Computed values

* Li$_{7}$Sb$_{2}$ [P-3m1, trigonal]: GGA-PBE volume of the conventional unit cell 157.7 Å³, number of atoms in the cell 9
* Tl2CdTiO4 [I-4]: GGA-PBEsol volume of the conventional unit cell 290.3 Å³, number of formula units Z 2, volume per atom 18.14 Å³
* copper chromite [I4$_{1}$/amd, tetragonal]: r²SCAN volume of the conventional unit cell (28 atoms) 281.4 Å³
* cinnabar CdTe [P3121]: PET-MAD-S 1.6 (machine-learned potential) volume of the conventional unit cell 188.2 Å³, number of atoms in the cell 6